Computed values

Calculations on Li on Sr's site in Sr2CaMoO6 (space group P21/c) with r2SCAN with HSE06 band edges yield an emission FWHM at 300 K for electron capture in charge state 0 of 0.74 eV.